Calculated properties

Q: What does r2SCAN+D3(BJ) give for orthorhombic Cu2LaCaSi4 in Amm2?
A: The density of states within about 0.4 eV of the Fermi level is 0.294 states/eV per atom.

Task: estimate the rVV10 result for a neutral S self-interstitial in triclinic Sb6S2Te7 in P-1 (30-atom host supercell).
Answer: largest shift of a host atom 0.844 Å

Q: What does r2SCAN+rVV10 with HSE06 band edges give for Mo(110) bonded to Sr-terminated SrHfO3(101)?
A: The electron barrier is 1.85 eV.

Task: estimate the DFT-r2SCAN result for Tb2Te4O11 in C2/c (at 300 K).
Answer: frequency below which heat is carried (50%) 40 cm-1 and frequency below which heat is carried (90%) 139 cm-1

Q: What does DFT-r2SCAN give for hexagonal Ba3BO3As in P63/mmc?
A: The highest mode slope is 7.6 cm-1/GPa, the highest mode Gruneisen parameter is 0.29, the least Gruneisen parameter of modes from 50 cm-1 is -0.1 and the bulk modulus is 46 GPa.

Task: estimate the r2SCAN+rVV10 result for trigonal GaPt2Se3 in P-3m1.
Answer: nearest neighbours (Pt–Se) 2.47 Å and nearest neighbours (Pt–Ga) 2.65 Å

Q: What does r2SCAN + spin-orbit coupling give for MoCrNi2 in P4/mmm?
A: The orbital moments (spins along c, Cr) is -0.011 μB, the orbital moments (spins along c, Ni) is 0.009 μB and the orbital moments (spins along a, Ni) is 0.004 μB.

Q: What does DFT-r2SCAN give for tetragonal Ta4TiBa3O15 in P4/mbm?
A: The energy above hull is 9 meV/atom, the cohesive energy is 7.01 eV/atom, the density is 7.55 g/cm³ and the formation energy with spin-orbit coupling is -3.298 eV/atom.

Task: estimate the DFT-r2SCAN result for Cd2Zn2SeTe3 in Amm2.
Answer: hole mass (harmonic mean over directions) 0.216 m_e and energy relative to the Fmm2 order 7.457 meV/atom

Q: What does r2SCAN+rVV10 give for triclinic C17H13NO in P-1?
A: The volume is 9.2 Å³/atom.

Task: estimate the PBE0 result for cubic magnesium iron hexahydride in Fm-3m (+4.5% [110]/[001] shear strain).
Answer: calculated smallest direct gap 4.641 eV

Q: What does DFT (LDA) give for tetragonal Ga2Ag2Y in I4/mmm (in the unit cell of YAg2Al2)?
A: The calculated band gap is 0.00 eV.

Q: What does r2SCAN+rVV10 give for orthorhombic PuIBrCl in Imm2?
A: The field gradient Vzz (I) is -18.3 ×10²¹ V/m², the field gradient's asymmetry (I) is 0.05, the quadrupole coupling size (I) is 304 MHz, the highest NQR line (I) is 91.2 MHz, the field gradient Vzz (Br) is -11.2 ×10²¹ V/m² and the field gradient's asymmetry (Br) is 0.43.

Task: estimate the DFT-r2SCAN result for rhombohedral GaBe8Co in R-3m.
Answer: shear modulus 70 GPa and Young's modulus 176 GPa

Task: estimate the DFT-r2SCAN result for SmPO4 in P21/c (at 300 K).
Answer: median free path (heat carriers) 24 nm, median speed (heat carriers) 2.8 km/s and median lifetime (heat carriers) 7.0 ps

Q: What does DFT-r2SCAN give for orthorhombic Sn3Mg5 in Cmmm?
A: The electrons per atom (filled shells, Sn 5s) is 1.8, the band centre from the Fermi level (filled shells, Sn 5s) is -7.40 eV, the electrons per atom (filled shells, Sn 5p) is 4.0 and the band centre from the Fermi level (filled shells, Sn 5p) is -2.52 eV.